formula, symmetry, method, result
trigonal AgCu₂In, "P3m1, #156", PET-MAD-S 1.6 (machine-learned potential), volume of the unit cell (Z = 3) 185.0 Å³
Ga3PAsSb, Imm2, r2SCAN, volume of the unit cell 285.5 Å³; number of formula units Z 2
rhombohedral FrTlBr₂, "R3̄m, #166", PBEsol, volume of the unit cell (hexagonal axes) 499.6 Å³; number of atoms in the cell 12; volume per atom 41.64 Å³
tetragonal BaAl₂ZrO₆, "P4/mmm, #123", PBEsol, volume of the unit cell (10 atoms) 103.8 Å³; volume per atom 10.38 Å³
γ-Sn₃N₄, -, PBE, volume of the unit cell (Z = 8) 764.1 Å³
tetragonal RuNiAl₂, "P4/mmm, #123", HSE06, volume of the unit cell (4 atoms) 50.16 Å³
Zr6PtZn, I4/mmm, r2SCAN, volume of the unit cell 334.4 Å³; number of atoms in the cell 16
WNbO4, Cmmm, PBE, volume of the unit cell 139.8 Å³; number of atoms in the cell 12